Computed values

a learned potential, harmonic, on a structure that the potential relaxed and DFT didn't run on Mo4TcSiB2 (I4/mcm) finished: MLIP ratio of the top to the bottom of the first phonon gap (1 if gapless) = 1.32, ZPE (MLIP) = 53.6 meV per atom, MLIP vibrational entropy S_vib at 298 K = 183.2 J/(mol K)
r2SCAN+U run on K4Fe2O5 (P21/c, monoclinic) finished: lattice vibrational entropy at 50 K = 25 J/(mol K), lattice vibrational entropy at 100 K = 87 J/(mol K), lattice vibrational entropy at 200 K = 204 J/(mol K), lattice vibrational entropy at 298 K = 290 J/(mol K), lattice vibrational entropy at 600 K = 464 J/(mol K), lattice vibrational entropy at 1000 K = 601 J/(mol K)
r2SCAN+rVV10 run on melt-quenched amorphous Si0.65La0.35O0.856N0.646 (remark: a learned potential made the glass) finished: vibrational entropy at 300 K = 2.00 k_B per atom, ZPVE = 89.3 meV per atom
r2SCAN+rVV10 run on Ga2Te3 (I41md) finished: lattice vibrational entropy at 50 K = 46.0 J/(mol K), lattice vibrational entropy at 100 K = 98.0 J/(mol K), lattice vibrational entropy at 200 K = 171.0 J/(mol K), lattice vibrational entropy at 298 K = 218.0 J/(mol K), lattice vibrational entropy at 600 K = 303.0 J/(mol K), lattice vibrational entropy at 1000 K = 366.5 J/(mol K); vs measured: Ga2Te3 (cubic, F-43m): standard entropy 213.4 J/(mol K) (298 K)
r2SCAN+U run on InCrF6 (R-3) finished: constant-volume heat capacity at 50 K = 29.6 J/(mol K), constant-volume heat capacity at 100 K = 76.8 J/(mol K), constant-volume heat capacity at 200 K = 136.0 J/(mol K), constant-volume heat capacity at 298 K = 163.2 J/(mol K), constant-volume heat capacity at 600 K = 188.8 J/(mol K), constant-volume heat capacity at 1000 K = 195.2 J/(mol K)
r2SCAN meta-GGA run on Ti3Ga7 (C2/m, monoclinic) finished: convex hull distance ΔE_hull = 16 meV per atom, cohesive energy (E_coh) = 3.83 eV/atom, DOS(EF) = 0.44 per eV per atom, unrenormalised electronic heat capacity coefficient = 10.3 mJ/(mol K²), volumetric mass density = 6.81 g/cm3
DFT-LDA run on rock-salt YP (Fm-3m) finished: mean linear thermal expansivity at 300 K = 8.498 10⁻⁶/K, Grüneisen constant γ at 300 K = 1.407, heat capacity at constant pressure (300 K) = 45.72 J/(mol K), entropy at 298.15 K = 53.72 J/(mol K)
r2SCAN meta-GGA run on YPdAg2 (I4/mmm, tetragonal) finished: convex hull distance ΔE_hull = 13 meV per atom, cohesive energy (E_coh) = 3.97 eV/atom, DOS(EF) = 0.32 per eV per atom, unrenormalised electronic heat capacity coefficient = 3.04 mJ/(mol K²), volumetric mass density = 9.05 g/cm3
r2SCAN+U run on CaNi2O4 (P2/c, monoclinic) finished: constant-volume heat capacity at 50 K = 11.2 J/(mol K), constant-volume heat capacity at 100 K = 42.7 J/(mol K), constant-volume heat capacity at 200 K = 100.1 J/(mol K), constant-volume heat capacity at 298 K = 131.6 J/(mol K), constant-volume heat capacity at 600 K = 161.7 J/(mol K), constant-volume heat capacity at 1000 K = 169.4 J/(mol K)
a learned potential, harmonic, on a structure that the potential relaxed and DFT didn't run on Sc3SeS2 (P63/mmc, hexagonal) finished: MLIP ratio of the top to the bottom of the first phonon gap (1 if gapless) = 1.35, ZPE (MLIP) = 40.2 meV per atom, MLIP vibrational entropy S_vib at 298 K = 165.0 J/(mol K)
PBEsol+DMFT run on Nb2CSTe (Cm, monoclinic) finished: γ = 2.890 mJ/(mol K²)
PBEsol+DMFT run on ZrTi2O (Cmmm, orthorhombic) finished: γ = 7.728 mJ/(mol K²)
r2SCAN meta-GGA run on Ga3Al8 (C2/m, monoclinic) finished: convex hull distance ΔE_hull = 54 meV per atom, cohesive energy (E_coh) = 3.33 eV/atom, DOS(EF) = 0.36 per eV per atom, unrenormalised electronic heat capacity coefficient = 9.2 mJ/(mol K²), volumetric mass density = 3.96 g/cm3
r2SCAN meta-GGA run on Sc4Hf (Cmmm) finished: convex hull distance ΔE_hull = 110 meV per atom, cohesive energy (E_coh) = 4.39 eV/atom, DOS(EF) = 1.12 per eV per atom, unrenormalised electronic heat capacity coefficient = 13.25 mJ/(mol K²), volumetric mass density = 4.95 g/cm3, spin-orbit-corrected formation energy per atom = 0.107 eV/atom
r2SCAN meta-GGA run on La3Pd7P4 (C2/m, monoclinic) finished: convex hull distance ΔE_hull = 60 meV per atom, cohesive energy (E_coh) = 4.92 eV/atom, DOS(EF) = 0.31 per eV per atom, unrenormalised electronic heat capacity coefficient = 10.2 mJ/(mol K²), volumetric mass density = 8.20 g/cm3
r2SCAN meta-GGA run on a-Zr50Si31Ti19 (remark: a learned potential made the glass) finished: vibrational entropy at 300 K = 3.63 k_B per atom, ZPVE = 37.3 meV per atom
r2SCAN meta-GGA run on Ca3Gd4O9 (R3, rhombohedral) finished: lattice vibrational entropy at 50 K = 37 J/(mol K), lattice vibrational entropy at 100 K = 118 J/(mol K), lattice vibrational entropy at 200 K = 278 J/(mol K), lattice vibrational entropy at 298 K = 403 J/(mol K), lattice vibrational entropy at 600 K = 658 J/(mol K), lattice vibrational entropy at 1000 K = 856 J/(mol K)
r2SCAN meta-GGA run on Ca2PdGa (P21/m, monoclinic) finished: convex hull distance ΔE_hull = 46 meV per atom, cohesive energy (E_coh) = 3.40 eV/atom, DOS(EF) = 0.50 per eV per atom, unrenormalised electronic heat capacity coefficient = 4.68 mJ/(mol K²), volumetric mass density = 4.20 g/cm3
PBEsol+DMFT run on MgTaRuAu (F-43m, cubic), lattice parameters set to MgTaRuIr values finished: γ = 7.904 mJ/(mol K²)
PBEsol+DMFT run on Co6PtNi (Pmm2, orthorhombic) finished: γ = 144.40 mJ/(mol K²)
r2SCAN meta-GGA run on Sc4Co2Rh (R-3m, rhombohedral) finished: convex hull distance ΔE_hull = 110 meV per atom, cohesive energy (E_coh) = 4.80 eV/atom, DOS(EF) = 0.34 per eV per atom, unrenormalised electronic heat capacity coefficient = 5.60 mJ/(mol K²), volumetric mass density = 5.41 g/cm3
PBEsol+DMFT run on BaLaTi2O6 (P4/mmm, tetragonal) finished: γ = 11.17 mJ/(mol K²)
PBEsol+DMFT run on Ti2ZnN MAX phase finished: γ = 5.800 mJ/(mol K²)
r2SCAN meta-GGA run on Sc2Rh4Ir2C (I4/mmm, tetragonal) finished: convex hull distance ΔE_hull = 0.0 meV per atom, cohesive energy (E_coh) = 6.43 eV/atom, DOS(EF) = 0.48 per eV per atom, unrenormalised electronic heat capacity coefficient = 10.17 mJ/(mol K²), volumetric mass density = 11.86 g/cm3, spin-orbit-corrected formation energy per atom = -0.682 eV/atom
r2SCAN meta-GGA run on TaRu3 (P-6m2, hexagonal) finished: constant-pressure heat capacity at 300 K = 98.0 J/(mol K), specific heat c at T = 300 K = 0.203 J/g·K, electronic contribution to the heat capacity = 2.8 J/(mol K)
r2SCAN+rVV10 run on Ba4AgSe3 (Pmmm, orthorhombic) finished: convex hull distance ΔE_hull = 100 meV per atom, cohesive energy (E_coh) = 4.28 eV/atom, DOS(EF) = 0.59 per eV per atom, unrenormalised electronic heat capacity coefficient = 11.04 mJ/(mol K²), volumetric mass density = 5.05 g/cm3
PBEsol+DMFT run on Zr3MoRh2 (P4/mmm, tetragonal) finished: γ = 9.624 mJ/(mol K²)
r2SCAN meta-GGA run on IrPSe (Pca21, orthorhombic) finished: lattice vibrational entropy at 50 K = 3.6 J/(mol K), lattice vibrational entropy at 100 K = 17.7 J/(mol K), lattice vibrational entropy at 200 K = 48.6 J/(mol K), lattice vibrational entropy at 298 K = 72.9 J/(mol K), lattice vibrational entropy at 600 K = 121.5 J/(mol K), lattice vibrational entropy at 1000 K = 158.7 J/(mol K)
PBEsol+DMFT run on FeRuP2 (Imm2, orthorhombic) finished: γ = 6.452 mJ/(mol K²)
r2SCAN+U run on CePu2O4 (Fd-3m, cubic) finished: convex hull distance ΔE_hull = 145 meV per atom, DOS(EF) = 0.48 per eV per atom, unrenormalised electronic heat capacity coefficient = 7.98 mJ/(mol K²), volumetric mass density = 9.11 g/cm3, electronic density of states N(EF) with SO coupling = 0.44 per eV per atom
r2SCAN meta-GGA run on wülfingite (Zn(OH)2) finished: lattice vibrational entropy at 50 K = 7.0 J/(mol K), lattice vibrational entropy at 100 K = 22.0 J/(mol K), lattice vibrational entropy at 200 K = 50.0 J/(mol K), lattice vibrational entropy at 298 K = 74.5 J/(mol K), lattice vibrational entropy at 600 K = 131.0 J/(mol K), lattice vibrational entropy at 1000 K = 181.5 J/(mol K); vs measured: standard entropy 81.2 J/(mol K) (single crystal, 298 K)
r2SCAN meta-GGA run on YNiZnGa2 (I-4m2, tetragonal) finished: convex hull distance ΔE_hull = 64 meV per atom, cohesive energy (E_coh) = 3.72 eV/atom, DOS(EF) = 0.57 per eV per atom, unrenormalised electronic heat capacity coefficient = 6.70 mJ/(mol K²), volumetric mass density = 6.89 g/cm3